Calculated properties

karrooite (MgTi2O5) (Cmcm), interstitial O / r²SCAN with HSE06 band edges (remark: further charges may be stable) / 300 K emission peak width (FWHM) for capture of a CBM electron by the +1 charge state: 0.86 eV
AlVO4 (P-1), Al vacancy, site 2i at 0.46 0.38 0.71 / r²SCAN with HSE06 band edges (remark: further charges may be stable) / 300 K emission peak width (FWHM) for capture of a CBM electron by the -2 charge state: 0.68 eV
NaRhZrO4 (Imma, No. 74), zirconium-site aluminum / r²SCAN with HSE06 band edges (remark: further charges may be stable) / 300 K emission peak width (FWHM) for capture of a CBM electron by the 0 charge state: 0.51 eV
ordered Ge0.25Si0.75O2 (P3221, No. 154), silicon-site aluminum, 6c position, (x, y, z) = (0.23, 0.5, 0.68) / r²SCAN with HSE06 band edges (remark: further charges may be stable) / 300 K emission peak width (FWHM) for capture of a CBM electron by the 0 charge state: 0.85 eV
wolframite-type GaTaO4, hydrogen in an interstitial position / r²SCAN with HSE06 band edges (remark: further charges may be stable) / free-to-bound emission linewidth at 300 K (hole capture in charge state 0): 0.68 eV
AgZn3GaS5 (P1, No. 1), zinc-site nickel, Wyckoff position 1a (0.01, 0.79, 0.41) / r²SCAN with HSE06 band edges (remark: further charges may be stable) / free-to-bound emission linewidth at 300 K (hole capture in charge state -1): 0.26 eV
AuAlSe2 (Ibam, No. 72), aluminum-site silicon / r²SCAN+rVV10 with HSE06 band edges / free-to-bound emission linewidth at 300 K (hole capture in charge state 0): 0.41 eV
double perovskite Ba2TmNbO6, vacant oxygen site / r²SCAN with HSE06 band edges (remark: further charges may be stable) / free-to-bound emission linewidth at 300 K (hole capture in charge state +1): 0.63 eV
rocksalt BaSe, vacant selenium site / r²SCAN+rVV10 with HSE06 band edges (remark: further charges may be stable) / free-to-bound emission linewidth at 300 K (hole capture in charge state +1): 0.40 eV
Sr2Bi2O2S3 (C2/m, No. 12), sulfur-site nitrogen, Wyckoff 4i, at 0.37 0 0.29 in direct coordinates / r²SCAN with HSE06 band edges / 300 K emission peak width (FWHM) for capture of a CBM electron by the 0 charge state: 0.46 eV
garnet-type Ca3In2Si3O12, indium-site magnesium / r²SCAN with HSE06 band edges (remark: further charges may be stable) / 300 K emission peak width (FWHM) for capture of a CBM electron by the 0 charge state: 0.77 eV
HP2-SiS2 (P21/c), Ti on Si's site, site 4e at 0.37 0.13 0.0 / r²SCAN with HSE06 band edges / free-to-bound emission linewidth at 300 K (hole capture in charge state -1): 0.37 eV
β-Ga2O3, gallium-site iron, Wyckoff 4i, at 0.34 0 0.19 in direct coordinates / r²SCAN with HSE06 band edges / 300 K emission peak width (FWHM) for capture of a CBM electron by the +2 charge state: 0.53 eV
Ca2SnO4 (Pbam), Sn on Ca's site / r²SCAN with HSE06 band edges (remark: further charges may be stable) / free-to-bound emission linewidth at 300 K (hole capture in charge state 0): 0.63 eV
anorthite (CaAl2Si2O8) (P-1, No. 2), oxygen-site nitrogen, Wyckoff 2i, at 0.01 0.07 0.33 in direct coordinates / r²SCAN with HSE06 band edges / 300 K emission peak width (FWHM) for capture of a CBM electron by the 0 charge state: 0.82 eV
Ba3CdTa2O9 (P-3m1, No. 164), oxygen-site nitrogen, 3e site (0.5, 0, 0) / r²SCAN with HSE06 band edges (remark: further charges may be stable) / 300 K emission peak width (FWHM) for capture of a CBM electron by the 0 charge state: 0.67 eV
Bi2Al4O9 (Pbam), F on O's site, site 4g at 0.14 0.07 0 / r²SCAN with HSE06 band edges (remark: further charges may be stable) / free-to-bound emission linewidth at 300 K (hole capture in charge state 0): 0.64 eV
Ruddlesden-Popper SrLa2Al2O7, aluminum-site magnesium / r²SCAN with HSE06 band edges (remark: further charges may be stable) / 300 K emission peak width (FWHM) for capture of a CBM electron by the 0 charge state: 0.66 eV
CrVO4-type InPO4 (Cmcm, No. 63), indium-site magnesium / r²SCAN with HSE06 band edges (remark: further charges may be stable) / 300 K emission peak width (FWHM) for capture of a CBM electron by the 0 charge state: 0.88 eV
alpha-GeSe, germanium-on-selenium antisite defect / r²SCAN+rVV10 with HSE06 band edges (remark: further charges may be stable) / 300 K emission peak width (FWHM) for capture of a CBM electron by the 0 charge state: 0.22 eV
Ca2TiSnSi2O10 (P-1, No. 2), tin-site aluminum / r²SCAN with HSE06 band edges / 300 K emission peak width (FWHM) for capture of a CBM electron by the 0 charge state: 0.83 eV
La3AlO6 (Cmc21, No. 36), aluminum-site iron / r²SCAN with HSE06 band edges (remark: further charges may be stable; Its formation energy is below zero at every Fermi level, so either the crystal takes up this defect in bulk, or a competing phase that would limit it isn't listed) / free-to-bound emission linewidth at 300 K (hole capture in charge state -1): 0.69 eV
Rb2Bi2(SeO3)3F2 (Cm, No. 8), fluorine-on-oxygen antisite defect, Wyckoff position 2a (0.94, 0, 0.42) / r²SCAN with HSE06 band edges (remark: further charges may be stable) / free-to-bound emission linewidth at 300 K (hole capture in charge state 0): 0.68 eV
ordered Mg0.5Zn0.5Se (P3m1, No. 156), vacant magnesium site / r²SCAN+rVV10 with HSE06 band edges / 300 K emission peak width (FWHM) for capture of a CBM electron by the -1 charge state: 0.34 eV